DFT results

| crystal | symmetry | method | absorption of a small sphere in water (400 to 700 nm) [μm²/μm³] | absorption of a small sphere in water (700 to 1350 nm) [μm²/μm³] |
|---|---|---|---|---|
| MgCuAu4Zn2 | R-3m | r²SCAN | 17 | 1.6 |